Calculated properties

1. Nb2WC2 (R3m): PBEsol+DMFT largest lasting moment of a d shell in the paramagnet 0.051 μB, largest instantaneous moment of a d shell 1.678 μB, mass enhancement of the quasiparticles 1.042
2. AsGa2Pd6 (P-62m, #189): r²SCAN states at the Fermi level 0.35 per eV per atom
3. Cs3Np2S6U (C2/m, #12): r²SCAN+rVV10 states at the Fermi level per eV per atom of its element (U 6d) 0.053, states at the Fermi level per eV per atom of its element (U 5f) 0.89, states at the Fermi level per eV per atom of its element (Np 6d) 0.078, states at the Fermi level per eV per atom of its element (Np 5f) 0.084, states at the Fermi level per eV per atom of its element (S 3p) 0.024
4. tin selenohypodiphosphate (P21/c, #14): r²SCAN+rVV10 bulk over shear modulus 1.71, longitudinal sound speed 3.00 km/s, transverse sound speed 1.72 km/s, mean sound speed 1.91 km/s, Debye temperature 193 K, minimum lattice thermal conductivity 0.41 W/(m K)
5. Se3TeZn4 (P-43m, #215), Se(i) center: r²SCAN+rVV10 with HSE06 band edges zero phonon line (hole capture at charge -2) 1.74 eV, relaxation energy (hole capture at charge -2) 0.73 eV, mean phonon energy (hole capture at charge -2) 10 meV, lower bound on the Huang Rhys factor (hole capture at charge -2) 70.4, classical barrier to nonradiative capture (hole capture at charge -2) 0.35 eV, emission peak if radiative (hole capture at charge -2) 1.01 eV
6. CGe3Si2 (Cm, #8): r²SCAN lowest optical phonon at the zone centre (negative if imaginary) 81.70 cm⁻¹
7. Bi4O11Ta2 (P-1, #2), hole transport: HSE06 + spin-orbit coupling highest power factor over relaxation time (300 K) 7.8 ×10¹⁰ W/(m K² s), highest power factor over relaxation time (600 K) 10 ×10¹⁰ W/(m K² s), highest power factor over relaxation time (900 K) 11 ×10¹⁰ W/(m K² s)
8. Co4MgZr (F-43m, #216): r²SCAN (remark: without LO-TO splitting) highest zone-center phonon 322 cm-1